[DFT (PBEsol)] YCd₂ (P6/mmm): volume of the conventional unit cell = 70.05 Å³, number of atoms in the cell = 3, volume per atom = 23.35 Å³
[DFT (r2SCAN)] V₃SiB₄ (R-3m): volume of the conventional unit cell (hexagonal axes, Z = 3) = 226.1 Å³
[SCAN] BaPbTi2O6 (Amm2): volume of the conventional unit cell = 252.6 Å³, number of atoms in the cell = 20, volume per atom = 12.63 Å³
[r2SCAN+rVV10] TaPd2Ni (P4/mmm): volume of the conventional unit cell = 56.62 Å³, number of formula units Z = 1
[PBE+D3] In5AlAs2Sb4 (Pm): volume of the conventional unit cell = 390.1 Å³, number of formula units Z = 1, volume per atom = 32.51 Å³
[PET-MAD-S 1.6+D3(BJ) (machine-learned potential)] Sr₂MgCl₆ (C2/m): volume of the conventional unit cell (Z = 2) = 448.4 Å³
[DFT (PBEsol)] Sr2TiMnO6 (Fm-3m) (remark: not the ground state): volume of the conventional unit cell = 450.4 Å³, number of formula units Z = 4
[DFT (r2SCAN)] LaNiSb (F-43m): volume of the conventional unit cell (Z = 4) = 287.9 Å³
[PET-OMat-S (machine-learned potential)] B20 manganese monosilicide (P2₁3): volume of the conventional unit cell (8 atoms) = 92.46 Å³
[HSE03] Cu₂IrHg (P4/mmm): volume of the conventional unit cell (4 atoms) = 57.84 Å³
[r2SCAN+rVV10] TiSeS (P63mc): volume of the conventional unit cell (Z = 2) = 123.5 Å³
[PBE+D3(BJ)] ordered W₀.₇₅Mo₀.₂₅S₂ (Imm2): volume of the conventional unit cell (24 atoms) = 417.1 Å³
[DFT (PBE)] TlSb (Fm-3m): volume of the conventional unit cell (Z = 4) = 247.8 Å³
[hybrid DFT (HSE06)] Hf₄FeIr₃ (I4/mmm) (remark: doubtful): volume of the conventional unit cell = 275.2 Å³, number of atoms in the cell = 16
[DFT (r2SCAN)] CaSc2Zr3N6 (C2/m): volume of the conventional unit cell (24 atoms) = 292.1 Å³
[PET-MAD-S 1.6 (machine-learned potential)] NbZr₃N₄ (Pmmm): volume of the conventional unit cell (Z = 1) = 94.81 Å³
[DFT (PBEsol)] LaNdO₃ (P3m1): volume of the conventional unit cell (Z = 1) = 76.49 Å³
[r2SCAN+U] Mn₂V₃O₈ (Pca2₁): volume of the conventional unit cell = 576.7 Å³, number of formula units Z = 4
[DFT (PBEsol)] CaPt₂ZnSi (P4/nmm): volume of the conventional unit cell = 175.3 Å³, number of formula units Z = 2, volume per atom = 17.53 Å³
[DFT (r2SCAN)] Mg2Cd2Zn4Te3Se5 (Pm): volume of the conventional unit cell = 438.6 Å³, number of formula units Z = 1, volume per atom = 27.41 Å³
[DFT (r2SCAN)] MnNi₆Hg (P-6m2): volume of the conventional unit cell (8 atoms) = 97.46 Å³
[DFT (PBEsol)] Ca2CuF8 (C2/m): volume of the conventional unit cell = 282.4 Å³, number of formula units Z = 2
[DFT (r2SCAN)] silicon carbide (P-3m1): volume of the conventional unit cell = 85.28 Å³, number of atoms in the cell = 8, volume per atom = 10.66 Å³
[DFT (r2SCAN)] Tl₂BeSiO₄ (R3): volume of the conventional unit cell (hexagonal axes, 24 atoms) = 317.8 Å³